crystal  symmetry  functional  remark  result
PbCrNb  P6̄2m, #189  MACE-MPA-0 (machine-learned potential)  doubtful: it relaxed to a cell whose proportions differ from the given one's by over 8%  unit cell volume 172.6 Å³; number of formula units Z 3
Sr4SnGeO8  C2/m  SevenNet-0 (machine-learned potential)  -  unit cell volume 402.1 Å³; number of formula units Z 2
Ba2Ag6AlGa3  P-6m2  PET-OMat-S (machine-learned potential)  -  unit-cell volume 270.1 Å³; number of formula units Z 1
PtS  P4₂/m, #84  r2SCAN  -  volume of the unit cell 275.4 Å³; number of atoms in the cell 16